Computed values

rhombohedral Ca₄Ag₂AuBi (space group R3̄m, no. 166)
functional: GGA-PBEsol
cell volume V (hexagonal axes): 600.5 Å³
number of formula units Z: 3
volume per atom: 25.02 Å³

rhombohedral phosphorus
functional: r2SCAN+rVV10
conventional cell volume (hexagonal axes): 94.84 Å³
number of atoms in the cell: 6

orthorhombic K₂CdSiTe₄ (space group Fmm2, no. 42)
functional: r²SCAN
volume of the unit cell: 3213 Å³
number of atoms in the cell: 96

rhombohedral KFeF₆ (space group R3̄, no. 148)
functional: r²SCAN
volume of the unit cell (hexagonal axes, 24 atoms): 320.9 Å³
volume per atom: 13.37 Å³